First-principles data

[r2SCAN meta-GGA] triclinic PaLi₇O₆ [P1]: unit-cell volume = 141.8 Å³, number of formula units Z = 1
[optB86b-vdW] rhombohedral Sc₂MgN [R3̄m]: unit cell volume (hexagonal axes, 12 atoms) = 209.5 Å³
[r2SCAN meta-GGA] orthorhombic Mo₂WN [C222₁]: conventional cell volume (16 atoms) = 210.6 Å³
[r2SCAN+rVV10] rhombohedral thallium(III) sulfide [R3̄m]: cell volume V (hexagonal axes, Z = 3) = 348.3 Å³
[GGA-PBEsol] tetragonal Cu₃MnN [P4/mmm] (remark: not the ground state): conventional cell volume = 55.21 Å³, number of atoms in the cell = 5
[rVV10] ScHI2 [R3m]: unit cell volume (hexagonal axes) = 289.2 Å³, number of atoms in the cell = 12, volume per atom = 24.10 Å³
[r2SCAN+rVV10] tetragonal Tl₂Cs₃I₃Br₂ [I4/mmm]: unit cell volume (20 atoms) = 1079 Å³, volume per atom = 53.96 Å³
[HSE06 hybrid DFT] AgCuCdGeSe2S2 [C2]: volume of the unit cell = 371.4 Å³, number of formula units Z = 2
[r2SCAN+rVV10] CsCuS4 [P212121]: unit-cell volume = 611.3 Å³, number of atoms in the cell = 24
[GGA-PBEsol] trigonal CdRbAsF₆ [P312]: unit cell volume = 171.4 Å³, number of formula units Z = 1
[PET-OMAD-S (machine-learned potential)] orthorhombic Sn₃GeSi₂ [Imm2]: cell volume V (12 atoms) = 328.1 Å³
[PET-MAD-S 1.6 (machine-learned potential)] rhombohedral Al₄CuRu [R3̄m]: unit-cell volume (hexagonal axes, Z = 3) = 294.5 Å³
[GGA-PBEsol] tetragonal GaNi₂Co [P4/mmm]: volume of the conventional unit cell = 44.07 Å³, number of formula units Z = 1, volume per atom = 11.02 Å³
[GGA-PBEsol] A15 RuCr₃ [Pm3̄n]: unit-cell volume = 95.55 Å³, number of formula units Z = 2
[r2SCAN meta-GGA] Cs6PtBi [Fm-3m]: conventional cell volume (Z = 4) = 3014 Å³, volume per atom = 94.19 Å³
[r2SCAN meta-GGA] tetragonal Al₂Fe₅Si [I4/mmm]: cell volume = 194.4 Å³, number of atoms in the cell = 16
[optB88-vdW] WNbSe4 [P-6m2]: volume of the conventional unit cell (6 atoms) = 134.5 Å³
[HSE06 hybrid DFT] orthorhombic Ga₃Al₂AsBi₄ [Imm2]: cell volume V (20 atoms) = 600.9 Å³
[r2SCAN meta-GGA] monoclinic PtCo₂ [Cm]: unit cell volume = 150.4 Å³, number of formula units Z = 4
[MACE-MPA-0 (machine-learned potential)] monoclinic NiFe₄ [C2/m]: cell volume = 117.9 Å³, number of formula units Z = 2
[N12] tetragonal FeTlKRbO₄ [I4̄] (remark: not the ground state): cell volume = 292.7 Å³, number of formula units Z = 2
[GGA-PBEsol] AlMo₂C MAX phase [P6₃/mmc]: unit cell volume = 104.3 Å³, number of formula units Z = 2, volume per atom = 13.04 Å³
[GGA-PBEsol] triclinic ordered CsSbS₀.₅Te₁.₅ [P1]: cell volume = 333.3 Å³, number of atoms in the cell = 8, volume per atom = 41.66 Å³
[r2SCAN meta-GGA] trigonal Mo₆NbTaTi [P312]: conventional cell volume = 145.5 Å³, number of atoms in the cell = 9, volume per atom = 16.16 Å³
[r2SCAN+rVV10] tetragonal Ga₅La₁₀Cl₄ [I4/mcm]: conventional cell volume (Z = 4) = 2059 Å³
[HISS] orthorhombic CoPt₂Fe₃Mn₂ [Pmm2] (remark: doubtful: the cell isn't fully relaxed): unit-cell volume = 115.5 Å³, number of formula units Z = 1
[HSE06 hybrid DFT] rhombohedral AlB₄N₄P [R3m]: unit cell volume (hexagonal axes) = 235.4 Å³, number of atoms in the cell = 30
[r2SCAN+U] Mn2FeNbO6 [R3]: unit-cell volume (hexagonal axes, Z = 3) = 335.1 Å³
[PET-OMat-S (machine-learned potential)] cubic Al₂PtTi [Fm3̄m]: cell volume V = 243.1 Å³, number of formula units Z = 4, volume per atom = 15.19 Å³
[GAM] NpSi3 [P4/mmm]: cell volume (4 atoms) = 58.08 Å³
[PET-MAD-S 1.6 (machine-learned potential)] orthorhombic ZnCd₄Te₅ [Imm2]: volume of the unit cell = 675.0 Å³, number of formula units Z = 2
[r2SCAN meta-GGA] Sc3As2Bi [P-3m1]: volume of the unit cell (Z = 1) = 135.1 Å³, volume per atom = 22.51 Å³